AuCs3Br2 (I4/mmm, No. 139)
functional: DFT-r2SCAN
cell volume: 585.0 Å³
number of formula units Z: 2

In3P2As (P3m1, No. 156)
functional: DFT-r2SCAN
volume of the unit cell (6 atoms): 159.8 Å³

Au3Cu3Ni2 (P2/m, No. 10)
functional: DFT-r2SCAN
cell volume (8 atoms): 108.3 Å³
volume per atom: 13.53 Å³

Cr2Ti2N3 (I4/mmm, No. 139)
functional: DFT-r2SCAN
unit cell volume (Z = 2): 135.6 Å³

Ni3S2 (R32)
functional: DFT (LDA)
cell volume (hexagonal axes, 15 atoms): 187.2 Å³
volume per atom: 12.48 Å³

Ag2RbH2F (I4/mmm, No. 139)
functional: SevenNet-l3i5 (machine-learned potential)
volume of the conventional unit cell: 191.0 Å³
number of atoms in the cell: 12

Hf3WC4 (C2/m)
functional: DFT-PBEsol
unit cell volume (Z = 2): 186.2 Å³

Ni3CoSi2 (P-3m1, No. 164)
functional: PET-OMat-S (machine-learned potential)
cell volume V: 65.01 Å³
number of atoms in the cell: 6

Zn3Ag6Cu2Si2 (I-43m, No. 217)
functional: DFT-r2SCAN
cell volume (52 atoms): 784.7 Å³
volume per atom: 15.09 Å³

Sc3AsS2Se4 (Cm, No. 8)
functional: r2SCAN+D3(BJ)
unit cell volume: 453.4 Å³
number of atoms in the cell: 20
volume per atom: 22.67 Å³

ScMnMgO4 (R3m, No. 160)
functional: r2SCAN+U
unit cell volume (hexagonal axes, Z = 3): 237.5 Å³

Fe2TeO6 (P4_2/mnm, No. 136)
functional: r2SCAN+rVV10
volume of the conventional unit cell (18 atoms): 192.1 Å³
volume per atom: 10.67 Å³

Al3ZnLa4 (P4/mmm, No. 123)
functional: DFT-r2SCAN
unit cell volume: 219.5 Å³
number of formula units Z: 1

PdNi3 (Fm-3m, No. 225)
functional: DFT-PBE
volume of the conventional unit cell: 195.8 Å³
number of formula units Z: 4

ordered LiTa0.5Nb0.5O3 (Amm2, No. 38)
functional: MACE-MPA-0 (machine-learned potential)
unit cell volume (20 atoms): 293.8 Å³

AlSb (F-43m, No. 216)
functional: MS2
cell volume V: 236.5 Å³
number of atoms in the cell: 8
volume per atom: 29.56 Å³